DFT results

formula; space group; system; theory; remark; result
KAuS; Cmcm; -; r2SCAN+rVV10; -; computed smallest direct gap 1.44 eV
Ti3Pt2NiSi3; P3m1; neutral Pt vacancy (site 2 of 2), 36-atom cell, from the pure elements; SevenNet-0 (machine-learned potential); -; defect formation enthalpy ΔH_f 2.3 eV
LiUCl₆; C2; -; r2SCAN+rVV10; -; "convex hull distance ΔE_hull 10 meV per atom; atomization energy per atom 3.97 eV per atom; mass density 3.64 g/cm^3; SOC-corrected formation energy -2.049 eV per atom"
Ba₃Sc₂Sb₄; C2/m; -; r2SCAN+rVV10 shifted to the HSE06 gap; -; "computed absorption onset energy minus bandgap 0.30 eV; photon energy hν at the 10 per micron onset of direct absorption 1.47 eV; absorption coefficient at 589 nm from direct transitions 21 per μm; ideal solar cell efficiency for a 0.5 μm thick absorber with direct absorption only 6.8 %"
Al₂Te₅; Cmc2₁; +1% biaxial strain in the (001) plane; PET-OMAD-S+D3(BJ) (machine-learned potential); -; atomic volume 29 Å^3/atom
Hf2ZrC2; C2/m; -; r²SCAN; -; "electrical resistivity due to phonon scattering at 300 K in the direction of highest conductivity, calculated with r²SCAN 17.30 μΩ-cm; maximum-to-minimum directional resistivity ratio from the r²SCAN functional 1.80; r2SCAN electron-phonon resistivity at 77 K in the Ziman approximation 2.10 μΩ-cm; r2SCAN relative temperature coefficient of the electron-phonon resistivity, d(ln ρ)/dT, at 300 K 0.448 % per K; electron transport lifetime τ_tr at 300 K (Drude model, r2SCAN) 17.8 fs; ħω_p (r²SCAN) 3.65 eV"
Ag₂CrF₆; P4₂/mnm; -; r²SCAN; -; "Curie temperature (Tc) 145 K; mean-field estimate of the ordering temperature 174 K; paramagnetic Curie temperature θ_p 174 K; spin-wave bandwidth 59 meV"
AsSeS; P2₁; -; r2SCAN with spin–orbit coupling; The undoped crystal's own electrons and holes change the coefficient by 10 μV/K or more up to 10¹⁸ per cm³ at 900 K, and the second set's often at heavier doping and lower temperature too. Those values hang on the gap, and on giving electrons and holes the same relaxation time. r2SCAN usually makes a gap too narrow. HSE06 gives these bands a gap of 1.90 eV; intrinsic carrier concentration at 900 K 7.6e+16 cm^-3
Xe(111)/BaMg₂Bi₂(0001); -; -; r2SCAN+rVV10 with HSE06 band edges; -; "VBO (Xe relative to BaMg₂Bi₂) -4.66 eV; CBO (Xe relative to BaMg₂Bi₂) 1.74 eV"
Y₅Pd₂In₄; Pbam; point defect V(Pd) (q = 0), Pd-rich; r²SCAN; -; defect formation enthalpy ΔH_f 2.1 eV
Pb4SSe2Te; P4/mmm; -; AM05; doubtful: the gap is so narrow that the bands may be crossed or inverted; computed energy band gap 0.1 eV
Ga₂AlAsTe₃; Cm; -; r2SCAN with spin–orbit coupling; The undoped crystal's own electrons and holes change the coefficient by 10 μV/K or more up to 10¹⁹ per cm³ at 600 K and up to 10¹⁹ at 900 K, and the second set's often at heavier doping and lower temperature too. Those values, of which some even have their sign reversed, hang on the gap, and on giving electrons and holes the same relaxation time. r2SCAN usually makes a gap too narrow. HSE06 gives these bands a gap of 0.75 eV; "undoped Seebeck coefficient at 300 K -227 μV/K; undoped Seebeck coefficient at 600 K -158 μV/K; undoped Seebeck coefficient at 900 K -132 μV/K"
Sn₄PtS₁₀; C2/m; -; r2SCAN+rVV10; -; electron effective mass 0.57 m0
Tb4Mn3GeO14; R-3m; temperature: 300; r2SCAN+rVV10; -; "four-phonon scattering rate of heat-carrying phonons normalized to their total rate at 300 K (Boltzmann equation, r2SCAN functional) 13.9 %; κ-weighted median phonon MFP (r2SCAN, BTE, 300 K) 43.8 nm"
K2CuAs; Cmcm; at 300 K; r2SCAN+rVV10; -; "50% thermal conductivity accumulation frequency 39 1/cm; 90% thermal conductivity accumulation frequency 110 1/cm"
ZnGeO₃; Amm2; +0.8% uniaxial strain along [010]; PBEsol; -; "softest optical mode frequency at q = 0 (negative if unstable) 55.80 1/cm; direction-averaged optical dielectric constant 3.438; directionally averaged long-wavelength refractive index 1.854"
P-6m2 MoP(10-10) on Fm-3m PbSe(100); -; -; r2SCAN+rVV10; -; shortest interatomic distance across the interface 2.45 Å
zinc-blende MnTe; -; -; r2SCAN+rVV10; -; "3d-projected electron count per Mn site in the occupied bands 5.4; occupied Mn 3d band centre relative to the VBM -2.65 eV; 5s-projected electron count per Te site in the occupied bands 1.8; occupied Te 5s band centre relative to the VBM -10.45 eV; 5p-projected electron count per Te site in the occupied bands 5.0; occupied Te 5p band centre relative to the VBM -1.99 eV"
Co₂Sn₃; P6₃/mmc; -; PBEsol; -; E_f -0.1 eV per atom
Ni₁₂IrPt₃; P4/mmm; -; r2SCAN with spin–orbit coupling; -; total spin magnetisation (μ₀M_spin) 0.75 T
HfSiO₄(110) on top of BaGeO₃(001); -; -; r2SCAN+rVV10; -; "ideal work of separation (W_sep) 0.60 J m⁻²; shortest interatomic distance across the interface 2.09 Å; interface dipole barrier 2.24 eV"
ScFeIrRh; F-43m; point defect Ir(Sc) (q = 0), 32-atom cell, from the pure elements; SevenNet-0 (machine-learned potential); -; defect formation enthalpy ΔH_f 2.9 eV
BiSe₂; C2/m; -; GW (G0W0@r2SCAN); -; "computed smallest direct gap 0.82 eV; quasiparticle weight at the valence band maximum 0.75; QP weight at the CBM 0.78; computed band-gap energy (incl. SOC) 0.50 eV; computed minimum direct band gap with spin-orbit coupling 0.73 eV"
Mn₂RhSi; I-4m2; -; r²SCAN; -; "Re(ε) at 633 nm 8.4; imaginary part of the dielectric constant at a wavelength of 633 nm 26"
Ni₂Pd₅Pt₂; C2/m; -; r2SCAN with spin–orbit coupling; -; "magnetic anisotropy constant K 1.23 MJ/m³; magnetic anisotropy energy (MAE) 0.49 meV per magnetic atom; μ₀H_a 7.8 T; magnetic hardness parameter κ 3.14; theoretical limit of the magnetic energy product (BH)_max 31 kJ/m³; total spin magnetisation (μ₀M_spin) 0.40 T"
Y₄Pt₂Ag; R-3m; -; r²SCAN; -; "Y 4d partial density of states at the Fermi level per eV per Y atom 0.73; Pt 5d partial density of states at the Fermi level per eV per Pt atom 0.18; Ag 4d partial density of states at the Fermi level per eV per Ag atom 0.086"
WTi₂VC₄; -; (11-20)-oriented film, about 8 Å thick; HSE06; -; electron work function 4.1 eV
ordered Zr₀.₂₅Ti₀.₇₅MnFe; R3m; -; r²SCAN; -; E_f -0.1 eV per atom
Sr₃As₂; Pnma; at 300 K; r2SCAN+rVV10; -; "lattice thermal conductivity along the a axis 1.4 W/mK; κ_L,b 2.0 W/mK; κ_ph ∥ c 1.1 W/mK"
Ti₄SnO₁₀; P-1; -; r²SCAN; -; "hole effective mass at 12 degrees from the direction perpendicular to the bc plane 1.7 m0; hole mass 20° off the (010) normal 1.8 m0; m* of holes at 16° from the c-axis 2.7 m0"
C8H9Cl2NO4; P-1; -; r2SCAN+rVV10; -; "V_zz(N) 1.97 ×10²¹ V/m²; (V_xx − V_yy)/V_zz at the N site 0.30; absolute value of eQV_zz/h at the nitrogen nucleus 0.973 MHz; position of the highest-frequency peak in the nitrogen NQR spectrum 0.803 MHz"
AlAsO₃; R-3; CB electrons; HSE06 with spin–orbit coupling; -; "thermopower at 300 K for a doping level of 1e+18 cm⁻³ -686 μV/K; thermopower at 300 K for a doping level of 1e+19 cm⁻³ -488 μV/K; thermopower at 300 K for a doping level of 1e+20 cm⁻³ -291 μV/K; thermopower at 300 K for a doping level of 1e+21 cm⁻³ -104 μV/K"